SbAs3Se6 (P21/m) by HSE06+D3 → unit cell volume (20 atoms) 507.5 Å³, volume per atom 25.38 Å³